tetragonal LiCaSnN [I4mm, #107] / r2SCAN / resistivity times mean free path along worst axis: 70.3 ×10⁻¹⁶ Ω m²
tetragonal BaSr2CaAu [P4/mmm, #123] / r2SCAN / resistivity times mean free path along worst axis: 31.9 ×10⁻¹⁶ Ω m²
orthorhombic NiRuSi [Pnma, #62] / r2SCAN / resistivity times mean free path along worst axis: 19.3 ×10⁻¹⁶ Ω m²
trigonal YMgPt2Zn2 [P-3m1, #164] / r2SCAN / resistivity times mean free path along worst axis: 24.2 ×10⁻¹⁶ Ω m²
orthorhombic Zr3Ir2PdZn2Al [Amm2, #38] / r2SCAN / resistivity times mean free path along worst axis: 19.3 ×10⁻¹⁶ Ω m²
rhombohedral Hf2Ni3Zn2 [R-3m, #166] / r2SCAN / resistivity times mean free path along worst axis: 24.4 ×10⁻¹⁶ Ω m² / spin polarisation of current: 30 %